{"compound": "PdSi64", "space_group": "R-3m, #166", "method": "DFT-r2SCAN", "average electron effective mass [mₑ]": 0.33}
{"compound": "Sc3SeS2", "space_group": "Immm, #71", "method": "DFT-r2SCAN", "DOS at the Fermi level [per eV per atom]": 0.53}
{"compound": "Nb2MoIn9", "space_group": "Fmmm", "method": "WC", "remark": "doubtful: it includes the strain energy of another functional's geometry", "enthalpy of mixing ΔH_mix from the I4/mmm end members MoIn3 and NbIn3 [meV/atom]": 8.728}
{"compound": "PtTe2", "space_group": "P-3m1", "method": "r2SCAN+D4", "G [GPa]": 33, "E-modulus [GPa]": 83}
{"compound": "NbVW2", "space_group": "F-43m, #216", "method": "HSEsol", "theoretical energy gap [eV]": 0.00}
{"compound": "Rb2Zn3O4", "space_group": "C2/c, #15", "system": "absolute temperature 300 K", "method": "DFT-r2SCAN", "a-axis κph within one 100 nm crystallite [W/m-K]": 1.6, "single-grain lattice thermal conductivity κl (b axis, 100 nm grain) [W/m-K]": 1.6, "c-axis lattice thermal conductivity of a single 100 nm grain [W/m-K]": 2.3}
{"compound": "Hf6CuTe2", "space_group": "P-62m, #189", "method": "DFT-r2SCAN", "unscreened Drude plasma frequency ħω_p [eV]": 2.41, "smallest eigenvalue of the unscreened plasma frequency tensor [eV]": 1.19, "energy of the lowest plasmon mode [eV]": 18.33, "solar energy absorption of an opaque layer [%]": 44, "visible light transmission (VLT) through a 10 nm film [%]": 25, "spectral extent of optical hyperbolicity [eV]": 0.00}
{"compound": "BaCd2Al", "space_group": "Cmcm, #63", "method": "DFT-r2SCAN", "DOS within ~0.2 eV of EF [states/eV per atom]": 0.557}